First-principles data

r2SCAN+rVV10 predicts that orthorhombic cesium scandium uranium selenide CsScUSe5(010) (space group No. 63) (top layer 2 Se, then Cs) has an outer atoms move out from slab middle (Se) of -0.02 Å.